{"compound": "monoclinic Sr4CdSi7 (strontium cadmium silicide)", "space_group": "#5", "method": "r2SCAN", "London magnetic penetration depth of the defect-free crystal (r2SCAN plus any SOC correction) [nm]": 79, "intrinsic coherence length ξ0 (r²SCAN, SOC-corrected where applicable) [nm]": 725, "r2SCAN λ⟨ω²⟩ with spin-orbit correction where applied [meV²]": 232, "logarithmic average phonon frequency ω_log in r2SCAN, including any spin-orbit correction [meV]": 18.3}